NdRu4P12 (Im-3) was studied in DFT-r2SCAN, where its shear modulus G equals 110 GPa, its modulus of elasticity equals 273 GPa, its Poisson's ratio equals 0.24, its D_calc equals 5.81 g/cm³, its bulk modulus (K) equals 175 GPa and its AU equals 0.00.
Within r2SCAN+U, BaSrCoF₆ (P3̄1c, No. 163) is found to have a Weiss temperature of -0.16 K.